Computed values

When WVNbTi (F-43m) (biaxial ε∥ = +0.75%, (001) plane) is calculated with HSE, the wavenumber of the lowest-lying optical phonon at the Brillouin zone centre (negative if imaginary) is 142.2 cm^-1.
When ZnBe₂MgSe₂S₂ (P2) is calculated with PBEsol+U, the polycrystalline longitudinal elastic wave velocity vl is 5.663 km s⁻¹, the speed of sound (shear waves, polycrystal) is 3.042 km s⁻¹ and the θD^el is 381.6 K.
When fluorine at the sulfur position in Zn₃Mg₂SeS₄ (I-4m2) (Wyckoff 4f, x = 0, y = 0.5, z = 0.64, most favourable chemical potentials for this defect) is calculated with r2SCAN with HSE06 band edges, the formation energy ΔEf with the Fermi level at the center of the bandgap is 1.04 eV.
When amorphous P0.8Ta0.2O2.5 on 4H-SiC is calculated with r²SCAN (remark: a learned potential made the glass), the mass density of the insulator is 2.806 g/cm3 and the electronic dielectric constant of the gate insulator is 2.227.
When BeLiN (P2₁/c) is calculated with r²SCAN, the electron DOS effective mass is 0.61 m₀, the effective conduction band density of states (300 K) is 1.2e+19 per cm³, the spacing of the two lowest CBs is 0.46 eV, the hole eff. mass is 2.3 m₀, the valence band DOS mass is 4.5 m₀ and the VB effective density of states at room temperature is 2.4e+20 per cm³.
We ran r2SCAN+rVV10 on a (100)-oriented surface of HgSrGeSe₄ (Ama2) (outermost layer half a layer of Sr, subsurface Se) and found that its outward shift δz of outer Sr atoms with respect to mid-slab is -0.67 Å.
We ran r²SCAN on ordered Ti₁.₅Hf₁.₅C₂ (P3m1) and found that its D_calc is 8.699 g/cm3, its mean nearest-neighbor separation is 2.162 Å, its a is 3.188 Å, its length of lattice vector c is 15.77 Å and its mean first-shell distance ⟨R⟩ for the Hf site is 2.296 Å.
When a (100)-oriented surface of VSbO₅ (C2/c) is calculated with r2SCAN+rVV10, the surface energy per unit area is 0.9 J/m².
When cobalt at the zirconium position in ZrCa₂O₄ (Pbam) is calculated with r2SCAN with HSE06 band edges (remark: further charges may be stable), the ZPL energy for hole capture by the -2 charge state is 3.12 eV, the relaxation energy E_rel (hole capture, initial charge -2) is 0.99 eV, the ⟨ħω⟩ (h⁺ capture, initial q = -2) is 59 meV, the Huang–Rhys factor S (lower bound, hole capture, q = -2) is 16.7, the classical activation energy for non-radiative capture of a hole by the defect with charge -2 is 1.14 eV and the peak photon energy emitted if hole capture by the -2 charge state is radiative is 2.13 eV.
When NiCu₂AgCl₆ (P-1) is calculated with r2SCAN+U, the Ag 4d partial density of states at the Fermi level per eV per Ag atom is 0.34, the Cu 3d partial density of states at the Fermi level per eV per Cu atom is 1.37, the Ni 3d partial density of states at the Fermi level per eV per Ni atom is 0.039 and the Cl 3p partial density of states at the Fermi level per eV per Cl atom is 0.32.
We ran r²SCAN on AcNaP₂S₆ (P-1) and found that its conduction-band effective mass is 1.10 m₀.
When Cu₂NaAsSe₄ (P-42m) is calculated with r²SCAN, the theoretical E_gap is 0.0 eV.